DFT results

Hf2Ir2BiSb (space group Pm) | r²SCAN | hole mass (along b): 0.43 m_e | hole mass (at 15° from the normal to the bc plane): 0.49 m_e | hole mass (at 15° from c): 0.59 m_e
Na2HfSi2O7 (space group P-1), substitutional aluminum on the silicon site, site 2i at 0.27 0.85 0.85 | r2SCAN with HSE06 band edges | emission width at 300 K (electron capture at charge 0): 0.82 eV
Lu4Te3SeS3 (space group C2) | HSE06 | calculated band gap: 2.1 eV
Zr4RhPd (space group Cmmm) | r²SCAN | elastic constant (C11): 208 GPa | elastic constant (C12): 105 GPa | elastic constant (C13): 108 GPa | elastic constant (C22): 176 GPa | elastic constant (C23): 105 GPa | elastic constant (C33): 208 GPa
rhombohedral CuTi2S4 | r²SCAN | density: 3.87 g/cm³
Eu6SbO12 (space group R-3) | r²SCAN | site moments (Eu): 5.89 μB
Ca2Sc6S9 (space group P-31m) | r2SCAN+rVV10 | formation energy: -2.3 eV per atom
InxGa1−xAs (x = 0.0625)/AlxGa1−xAs (x = 0.8125) interface grown on GaAs(001) | HSE06+SOC | electron barrier from the first layer into the second: 0.276 eV | hole barrier from the first layer into the second: 0.500 eV | calculated first layer's gap: 1.191 eV | calculated second layer's gap: 1.967 eV
ordered Cd0.5Zn0.5Te0.25Se0.75 (space group C2) | r2SCAN+rVV10 and r2SCAN | largest shear thickness coupling k2: 0.6 % | largest clamped film e31f: 0.13 C/m² | largest harvesting figure: 0.2 GPa
SrGa3Al9O19 (space group P63/mmc) | r2SCAN+SOC | r2SCAN gap with the coupling: 4.17 eV
AuGaTe2 (space group I-42d) | PBEsol | lowest optical phonon at the zone centre (negative if imaginary): 23.88 cm⁻¹
Rh(111) on Al2SiO5(101) (andalusite structure) | r2SCAN+rVV10 (remark: this method failed a lab check: a work of adhesion's change between two substrates) | work of separation: 0.95 J/m² | work of adhesion (at most twice the metal's surface energy): 0.95 J/m² | contact angle: 130 degrees